DFT results

We ran r2SCAN shifted to the HSE06 gap on Li5NpN4 (Immm) and found that its calculated onset above band gap is 0.33 eV, its onset of direct absorption at 10 per μm is 2.31 eV, its direct absorption at 589 nm is 0.58 per μm and its efficiency of an ideal solar cell 0.5 μm thick by direct absorption is 17.7 %.